Simulation summary

Q: What does r2SCAN+rVV10 give for TiV2MoO6 (space group #146) (biaxial ε∥ = -1.2%, (11-20) plane) (remark: doubtful)?
A: The maximum atom-resolved spin moment is 1.849 μB.

Task: estimate the DFT-HSE06 result for aluminum at the hafnium position adjacent to calcium at the hafnium position in monoclinic HfO2 (remark: shallow levels aren't counted).
Answer: q_min (most negative stable charge) -3 e

Q: What does DFT-r2SCAN give for LaSc2Pd4Al (space group #166)?
A: The reflectivity (450 nm) is 40 %, the reflectivity (550 nm) is 47 %, the reflectivity (633 nm) is 63 % and the reflectivity (650 nm) is 66 %.

Task: estimate the DFT-r2SCAN result for PrPS (space group #62).
Answer: a-axis hole mass mh,a 1.6 mₑ, c-axis hole effective mass 3.4 mₑ and hole mass along the b-axis 3.5 mₑ